Computed values

crystal & symmetry & system & functional & result \\
\hline
Ag$_{3}$PSe$_{4}$ & Pmn2$_{1}$ & (001) plane strained biaxially by -3% & r2SCAN meta-GGA & unit-cell edge length a 7.714 Å; cell parameter along the b axis 7.116 Å; unit-cell parameter c 6.893 Å; mass density 5.884 g/cm³; avg. NN distance r$_{NN}$ 2.358 Å; min. Se–1NN distance 2.220 Å \\
As1 Co1 Li1 O4 & P2$_1$/m & - & r2SCAN+U & E above hull 0.0 meV/atom; mass density 4.57 g/cm³ \\